GW (G0W0 from r2SCAN) run on Ga₃N₇Sc₄ (space group R3m, no. 160) finished: calculated minimum direct band gap = 2.285 eV
DFT-r2SCAN run on AgGe₄Ir₃La₂ (space group P-4m2, no. 115) finished: CIE 1976 lightness = 73, CIELAB a* = 4, b* value = 7, CIELAB chroma = 8
DFT-r2SCAN run on Ag₂BeS₄Si (space group I-4, no. 82) finished: electric field gradient V_zz at S = 9.92 ×10²¹ V/m², η of the EFG at S = 0.38, magnitude of the S quadrupole coupling constant = 16.7 MHz, highest pure quadrupole resonance frequency of sulfur = 8.53 MHz
DFT-r2SCAN run on Mg2Rh4InGe (space group P4/mmm) finished: highest pure quadrupole resonance frequency of germanium = 0.045 MHz
r2SCAN+rVV10 shifted to the HSE06 gap run on C₁₂H₂₀N₂O₂ (space group P-1, no. 2) finished: static index of refraction (electronic only) = 1.68, electronic dielectric constant = 2.84, optical constant n at 589 nm = 1.74, Δn (long-wavelength limit) = 0.324, birefringence Δn at 589 nm = 0.416, Abbe coefficient = 13
r2SCAN+rVV10 with HSE06 band edges run on C₉H₇NO₄Zn (space group C2/c, no. 15), V(C) defect, site 8f at 0.22 0.28 0.77, in equilibrium with the phases into which the crystal would decompose (remark: further charges may be stable) finished: formation energy at the VBM for charge state +2 = -2.33 eV, formation energy at the VBM for charge state 0 = 0.80 eV
DFT-r2SCAN run on AgAu₂Ba₅ (space group I4/mcm, no. 140) finished: bulk modulus B = 20 GPa
r2SCAN with independent particles and G0W0's gap, at long wavelengths run on Zr12O23 (space group P1), gap: G0W0, wavelength: 230, thickness: 500 finished: independent-particle refractive index in the long-wavelength limit = 2.20, Δn(ω→0) in the IPA = 0.098
DFT-PBEsol run on MoNi₂P₂ (space group P-3m1, no. 164) finished: enthalpy of formation = -0.53 eV/atom
r2SCAN+U+rVV10 run on Br₇MoTl₃ (space group Cm, no. 8) finished: energy above hull (E_hull) = 52 meV/atom, calculated density = 6.10 g/cm3, SOC-corrected formation energy = -0.777 eV/atom
DFT-r2SCAN run on LaY3Mg (space group C2/m) finished: number of interstitial electrons per formula unit = 0.03
PBEsol+SOC run on Pt5AlP (space group P4/mmm) finished: electron-phonon coupling parameter λ_ep = 0.14, relative contribution of the three lowest phonon branches to λ = 38 %, SC transition temperature (Tc) = 0.00 K, T_c^aniso = 0.00 K, Sommerfeld constant γ including the electron-phonon factor (1 + λ) = 2.3 mJ/(K² mol of formula units), Fermi-level density of states g(E_F) summed over spin = 0.12 per eV per atom
DFT-r2SCAN run on K₂NpO₆Pa (space group Fm-3m, no. 225) finished: calculated minimum vertical gap between the valence and conduction bands = 0.89 eV, calculated SOC-corrected band gap = 0.68 eV
DFT-r2SCAN run on Na4RuH6 (space group R-3c) finished: effective hole mass parallel to the ab plane = 16 m0, m_h* (∥ c) = 12 m0
DFT-r2SCAN run on half-Heusler VCoSn (space group F-43m) (remark: signs depend on the cell's orientation) finished: piezoelectric modulus e14 = -2.79 C/m2
DFT-HSE06 run on H₄MgO₈V₂ (space group C2, no. 5) finished: calculated minimum vertical gap between the valence and conduction bands = 4.01 eV
r2SCAN+U run on AlCrNa₂O₄ (space group P2/m, no. 10) finished: energy above hull (E_hull) = 18 meV/atom, calculated density = 4.01 g/cm3
DFT-r2SCAN run on Al₈Cr₄Gd (space group I4/mmm, no. 139) finished: resistivity × MFP, worst axis = 60.1 ×10⁻¹⁶ Ω m²
DD-RSH-CAM run on C₄₆H₅₄Si₂ (space group P-1, no. 2) finished: calculated energy band gap = 2.59 eV
DFT-r2SCAN run on Sr2Cu4SnAs3 (space group P-4m2) finished: average imaginary part of the interband relative permittivity (800–2500 nm) = 26
DFT-r2SCAN run on magnesium hafnate (MgHfO₃) (space group R-3, no. 148) finished: calculated minimum vertical gap between the valence and conduction bands = 5.64 eV, calculated SOC-corrected band gap = 5.61 eV
DFT-HSE06 run on IrK₄O₄ (space group C2/m, no. 12), N(O) defect, 1 in 16 (remark: doubtful: two programs disagree under PBEsol) finished: maximum atom-resolved spin moment = 1.430 μ_B
r2SCAN+rVV10 run on F-43m GaSb(110) on Ia-3 Dy2O3(110) finished: interface separation energy = 0.578 J/m^2, closest atomic contact across the interface = 1.88 Å, interface dipole potential step ΔV = 1.35 eV
r2SCAN+SOC run on AsCaPSrZn (space group Cmc2₁, no. 36) finished: spin-orbit split-off energy = 0.15 eV, VB spin splitting = 7 meV, α (VB spin splitting) = 0.33 eV Å, conduction-electron spin splitting = 0.00 meV
GFN1-xTB (tight binding) run on C₄Si₃W (space group Amm2, no. 38), -4.5% biaxial strain in the (001) plane finished: lowest optical-branch frequency at the BZ center (negative for an imaginary mode) = 122.9 cm⁻¹
r2SCANh run on orthorhombic CaZrO3 (space group Pnma) finished: net magnetization = 0.00 μB/atom
optB86b-vdW run on Pt7Al (space group Fm-3m), Ge substituting for Al, 1 in 4 (remark: doubtful: it includes the strain energy of another functional's geometry) finished: substitution energy E_sub = 1.41 eV
DFT-PBEsol run on Ruddlesden-Popper Al₂La₂O₇Sr (space group I4/mmm, no. 139) finished: enthalpy of formation = -3.30 eV/atom
DFT-r2SCAN run on YbRu2 (space group P63/mmc) finished: atomic volume = 17.2 Å3/atom
DFT-HSE06 run on ordered Mo₀.₅W₀.₅O₃ (space group Cmm2, no. 35) (remark: doubtful: the cell and its end members may not have kept one structure) finished: WO₃–MoO₃ mixing energy (P-421m endmembers as reference) = 4.628 meV/atom
DFT-r2SCAN run on AlPt₄Y (space group Cmmm, no. 65) finished: real dielectric function ε_1(633 nm) = -5.2, optical dielectric constant (imaginary part, 633 nm) = 20
r2SCAN+U run on F₆NaTiV (space group C2/c, no. 15) finished: energy above hull (E_hull) = 38 meV/atom, calculated density = 3.29 g/cm3